First-principles data

* MgAg2Cd (Fm-3m): r²SCAN N(E<sub>F</sub>) 0.26 per eV per atom
* tetragonal AlGa<sub>4</sub>Ag<sub>3</sub>Ba<sub>2</sub> (P-4m2): r²SCAN spectral extent of optical hyperbolicity 0.00 eV, average interband contribution to Im(ε) in the 800–2500 nm range 36